Computed values

Q: What does r2SCAN give for tetragonal Cu2Ti2Zr2O (I4/mmm, #139) (species: Al, start: crystal)?
A: The mass of Al taken up in step 1 relative to initial sample mass is 8.5 %.